Simulation summary

We ran DFT (PBEsol) on tetragonal NbO2 (niobium oxide) (space group I4_1/amd) and found that its unit cell volume is 142.9 Å³ and its number of formula units Z is 4.

When tetragonal Ta-V-Fe compound Ta2VFe (space group P4/mmm) is calculated with WC, the unit cell volume is 58.50 Å³ and the number of atoms in the cell is 4.

We ran r2SCAN+D3(BJ)-ATM on SbNbO4 (space group P-1) and found that its unit cell volume (24 atoms) is 331.4 Å³.

We ran DFT (r2SCAN) on tetragonal Sc2RhIr11Sn2B2 (space group P4/mmm) and found that its unit cell volume (Z = 2) is 519.1 Å³.

We ran PBE+D3(BJ) on monoclinic AgH4BiO4 (space group P2/m) and found that its unit cell volume is 112.0 Å³, its number of atoms in the cell is 10 and its volume per atom is 11.20 Å³.

We ran DFT (r2SCAN) on V6Mo5Ir (space group Immm) and found that its unit cell volume is 339.6 Å³ and its number of atoms in the cell is 24.

When rhombohedral Fe2Ga2Te5 (iron gallium telluride) (space group R-3m) is calculated with DFT (r2SCAN), the unit cell volume (hexagonal axes) is 766.0 Å³ and the number of atoms in the cell is 27.

We ran AM05 on cubic Zn6In2N (zinc indium nitride) (space group Fm-3m) and found that its unit cell volume (36 atoms) is 557.1 Å³.

We ran DFT (PBEsol) on hcp K (space group P6_3/mmc) and found that its unit cell volume is 141.7 Å³ and its number of atoms in the cell is 2.

When rock-salt InP (space group Fm-3m) is calculated with DFT (PBEsol), the unit cell volume is 162.4 Å³ and the number of formula units Z is 4.

When TlGaSe2 (space group I4/mcm) is calculated with DFT (r2SCAN), the unit cell volume is 427.1 Å³ and the number of atoms in the cell is 16.

When rhombohedral Sc3GaO6 (scandium gallium oxide) (space group R3) is calculated with DFT-LDA, the unit cell volume (hexagonal axes, 30 atoms) is 322.5 Å³.

When rhombohedral YInMo3O8 (yttrium indium molybdenum oxide) (space group R-3m) is calculated with r2SCAN+rVV10, the unit cell volume (hexagonal axes, 78 atoms) is 1055 Å³.

We ran hybrid DFT (HSE06) on tetragonal Zr-Al compound Zr4Al (space group I4/m) and found that its unit cell volume is 216.9 Å³ and its number of atoms in the cell is 10.

We ran r2SCAN+rVV10 on hexagonal Yb-Au-Bi compound YbAuBi (space group P6_3mc) and found that its unit cell volume (Z = 2) is 151.9 Å³.

We ran DFT (PBEsol) on monoclinic Hg3SeTe2 (space group C2) and found that its unit cell volume is 341.1 Å³ and its number of atoms in the cell is 12.